Q: What does PET-OMat-S+D3(BJ) (machine-learned potential) give for La<sub>2</sub>SH<sub>4</sub> (space group R-3m)?
A: The unit cell volume (hexagonal axes) is 297.3 Å³ and the number of atoms in the cell is 21.

Task: estimate the PBEsol result for L12 Fe3Pt (space group Pm-3m).
Answer: volume of the unit cell 49.52 Å³ and number of formula units Z 1

Q: What does PBE give for Sr2NF (space group R-3m)?
A: The unit-cell volume (hexagonal axes) is 233.7 Å³ and the number of formula units Z is 3.

Q: What does HSE06 give for YVS<sub>4</sub> (space group I4<sub>1</sub>/a)?
A: The unit cell volume (Z = 4) is 516.4 Å³.

Q: What does HSE06+D3(BJ) give for Lu<sub>2</sub>ZrN<sub>2</sub> (space group R-3m)?
A: The conventional cell volume (hexagonal axes) is 229.0 Å³ and the number of atoms in the cell is 15.

Task: estimate the PBEsol result for ordered Mo<sub>0.25</sub>W<sub>0.75</sub> (space group Fm-3m).
Answer: unit-cell volume (16 atoms) 249.1 Å³

Q: What does RPBE give for YPbPS (space group P4/mmm)?
A: The unit-cell volume is 102.0 Å³ and the number of atoms in the cell is 4.

Task: estimate the WC result for BaSrTi2O6 (space group Fm-3m).
Answer: volume of the conventional unit cell 490.0 Å³ and number of atoms in the cell 40

Task: estimate the EAM (force field) result for Cu<sub>5</sub>Al<sub>4</sub> (space group I4/mmm).
Answer: unit cell volume (Z = 2) 256.6 Å³ and volume per atom 14.26 Å³

Task: estimate the PBEsol result for AgIn (space group Pmma).
Answer: cell volume 78.95 Å³ and number of atoms in the cell 4

Task: estimate the r2SCAN result for SrCu<sub>2</sub>Sb<sub>2</sub> (space group I4/mmm).
Answer: unit cell volume (10 atoms) 230.3 Å³

Task: estimate the MACE-MPA-0 (machine-learned potential) result for CuHg3 (space group I4/mmm).
Answer: unit cell volume (8 atoms) 165.5 Å³ and volume per atom 20.69 Å³

Q: What does SCAN give for TiSiC2 (space group P63mc)?
A: The unit cell volume (Z = 2) is 93.39 Å³ and the volume per atom is 11.67 Å³.

Q: What does CHGNet 0.3.0 (machine-learned potential) give for rutile TiO2 (space group P42/mnm)?
A: The conventional cell volume (Z = 2) is 64.16 Å³.

Q: What does r2SCAN+rVV10 give for Sn<sub>2</sub>SeS (space group R-3m)?
A: The cell volume (hexagonal axes) is 305.8 Å³, the number of formula units Z is 3 and the volume per atom is 25.48 Å³.

Q: What does r2SCAN give for HfTeS (space group Pnma)?
A: The volume of the conventional unit cell is 343.4 Å³ and the number of atoms in the cell is 12.